DFT results

EAM (force field) gives body-centered cubic Na a unit cell volume (2 atoms) of 78.99 Å³.
DFT (r2SCAN) predicts that NaY13Mg4Zr2Re2Rh18 [P4/mmm] has a volume of the conventional unit cell (Z = 1) of 746.8 Å³.
DFT (r2SCAN) predicts that EuCo2C2 [I4/mmm] has a cell volume V of 117.6 Å³ and a number of formula units Z of 2.
hybrid DFT (HSE06) gives Sn3Ge3Si2 [P3m1] a cell volume V of 211.4 Å³ and a number of atoms in the cell of 8.
r2SCAN+U+rVV10 gives triclinic ordered Rb0.5Li0.5FeCl3 [#1] a cell volume V of 256.5 Å³ and a number of atoms in the cell of 10.
PET-OMat-S (machine-learned potential) predicts that tetragonal Mg1 Mn1 Pt2 Sr1 [#119] (remark: not the ground state) has a unit cell volume (10 atoms) of 211.0 Å³.
r2SCAN+U predicts that orthorhombic CsFePO4·6H2O [#44] has a volume of the unit cell (50 atoms) of 508.5 Å³.
rev-vdW-DF2 gives orthorhombic Mo2 S1 Se3 [#31] a unit cell volume of 238.9 Å³, a number of formula units Z of 2 and a volume per atom of 19.91 Å³.
DFT (r2SCAN) predicts that orthorhombic Ac1 O3 Sc1 [#62] has a unit cell volume (20 atoms) of 278.2 Å³.
PET-OMAD-S (machine-learned potential) gives tetragonal ordered CdS0.2Te0.8 [#119] a volume of the conventional unit cell of 642.8 Å³ and a number of atoms in the cell of 20.
hybrid DFT (HSE06) gives Rb2VI5Br [I4mm] a volume of the conventional unit cell of 742.3 Å³ and a number of atoms in the cell of 18.
r2SCAN+D3(BJ)-ATM predicts that triclinic Hg6 S2 Se1 Te3 [#1] has a unit cell volume (Z = 1) of 367.9 Å³.
r2SCAN+U+rVV10 gives CsCr(NH3)6(ClO4)2Cl2 [R-3] a conventional cell volume (hexagonal axes, 114 atoms) of 1229 Å³.
OFR2 predicts that tetragonal Al1 Ta2 [#139] has a cell volume of 102.5 Å³ and a number of formula units Z of 2.
rVV10 predicts that C34H20F4O2 [P-1] has a volume of the conventional unit cell of 586.2 Å³, a number of formula units Z of 1 and a volume per atom of 9.771 Å³.
MS2 gives CaCu5-type LaNi5 [#191] a conventional cell volume of 82.62 Å³ and a number of formula units Z of 1.
DFT (r2SCAN) gives tetragonal In13 Na1 Ni6 [#119] a unit cell volume (Z = 2) of 779.6 Å³.
PET-OMAD-S (machine-learned potential) predicts that orthorhombic ordered PdGe0.5Si0.5 [#31] has a cell volume V of 121.2 Å³ and a number of atoms in the cell of 8.
rigid-ion Morse (force field) predicts that rhombohedral Mn1 O3 Si1 [#148] has a unit cell volume (hexagonal axes) of 295.4 Å³, a number of atoms in the cell of 30 and a volume per atom of 9.845 Å³.
DFT (r2SCAN) predicts that rhombohedral Ta2 Te3 [#166] has a unit cell volume (hexagonal axes) of 389.5 Å³ and a number of formula units Z of 3.
DFT (r2SCAN) predicts that rhombohedral Br7 In4 [#166] has a volume of the conventional unit cell (hexagonal axes) of 2389 Å³ and a number of atoms in the cell of 66.
optB86b-vdW gives Co [Fm-3m] a volume of the conventional unit cell (4 atoms) of 42.38 Å³ and a volume per atom of 10.59 Å³.
SCAN predicts that hexagonal Al1 O4 P1 [#187] has a volume of the conventional unit cell of 89.82 Å³, a number of atoms in the cell of 6 and a volume per atom of 14.97 Å³.
r2SCAN+U gives rhombohedral Co1 O1 [#160] a volume of the unit cell (hexagonal axes) of 266.2 Å³ and a number of formula units Z of 12.
DFT (r2SCAN) gives tetragonal Ga1 Ni4 Si7 [#121] a cell volume of 314.2 Å³ and a number of formula units Z of 2.
PBE+U gives monoclinic Bi2 O11 V4 [#12] a volume of the unit cell of 419.6 Å³ and a number of formula units Z of 2.
DFT (PBE) predicts that orthorhombic ordered Cd0.5Hg0.5S0.5Se0.5 [#25] has a conventional cell volume of 113.0 Å³, a number of atoms in the cell of 4 and a volume per atom of 28.25 Å³.
MACE-MPA-0 (machine-learned potential) gives BeZnSeTe [P3m1] a unit cell volume of 93.36 Å³ and a number of formula units Z of 1.
rev-vdW-DF2 predicts that rhombohedral Hf2 N1 [#166] has a volume of the unit cell (hexagonal axes) of 138.6 Å³ and a number of atoms in the cell of 9.
MS2 predicts that tetragonal H2 K2 Pd1 [#139] has a unit-cell volume (Z = 2) of 206.6 Å³.
r2SCAN+U+rVV10 predicts that tetragonal Ba2 F6 Ni1 [#139] has a cell volume of 262.8 Å³, a number of atoms in the cell of 18 and a volume per atom of 14.60 Å³.
r2SCAN+rVV10 predicts that orthorhombic Ag1 Na1 Se1 [#62] has a conventional cell volume (Z = 4) of 250.7 Å³ and a volume per atom of 20.89 Å³.